Calculated properties

Ba2GaTaO6 in P63mc, (11-24) surface | r²SCAN | surface energy 1.18 J/m²
tetragonal ZrPt8 in I4/mmm, No. 139, (100) surface plane, slab thickness = 8.4 Å | GGA-PBEsol | surface energy 2.45 J/m²
triclinic Ge5Si11 in P1, No. 1, (012) surface plane | r²SCAN (remark: may be polar) | surface energy 1.45 J/m²
orthorhombic CuZnGaS3 in C222, No. 21, (101) surface plane | r²SCAN | surface energy 0.55 J/m²
orthorhombic LiRh5In6 in Pmmn, No. 59, (213) surface plane | r2SCAN+rVV10 | surface energy 1.39 J/m²
monoclinic InSeS in P21/c, No. 14, (010) surface plane | r2SCAN+rVV10 | surface energy 0.44 J/m²
orthorhombic cesium perrhenate, (001) surface plane, top layer 2 O, then Cs | r²SCAN | surface energy 0.13 J/m²
cubic Th2C3 (thorium sesquicarbide) in I-43d, No. 220, (100) surface plane | r²SCAN | surface energy 1.38 J/m²